2D heterostructure ZrS2/Mo0.25W0.75Te2
functional: HSE06 with r2SCAN's spin-orbit shift
remark: unreliable, as it has next to no gap
computed bandgap of the bottom layer: 1.22 eV
computed bandgap of the top layer: 1.98 eV

2D heterostructure ZnPS3/SnSb2Te4
functional: HSE06 with r2SCAN's spin-orbit shift
computed bandgap of the bottom layer: 0.585 eV
computed bandgap of the top layer: 3.430 eV

MoO3 on GaSe
functional: HSE06 with r2SCAN's spin-orbit shift
remark: unreliable, as it has next to no gap
computed bandgap of the bottom layer: 2.983 eV
computed bandgap of the top layer: 3.037 eV

2D heterostructure MoO3/phosphorene
functional: HSE06 with r2SCAN's spin-orbit shift
remark: unreliable, as it has next to no gap
computed bandgap of the bottom layer: 1.55 eV
computed bandgap of the top layer: 3.04 eV

Mo0.25W0.75Se2 on ZrSe2
functional: HSE06 with r2SCAN's spin-orbit shift
computed bandgap of the bottom layer: 1.08 eV
computed bandgap of the top layer: 1.74 eV

2D heterostructure MoSe2/MoSSe
functional: HSE06 with r2SCAN's spin-orbit shift
computed bandgap of the bottom layer: 1.94 eV
computed bandgap of the top layer: 1.79 eV

2D heterostructure In2Se3-tet/GaS
functional: HSE06 with r2SCAN's spin-orbit shift
computed bandgap of the bottom layer: 3.297 eV
computed bandgap of the top layer: 1.504 eV

2D heterostructure PtTeSe/MoSTe
functional: HSE06 with r2SCAN's spin-orbit shift
remark: unreliable, as it has next to no gap
computed bandgap of the bottom layer: 1.49 eV
computed bandgap of the top layer: 1.13 eV